trigonal Ir3Si2 (P-3m1, no. 164) | MACE-MPA-0 (machine-learned potential) | unit-cell volume 72.13 Å³ | number of formula units Z 1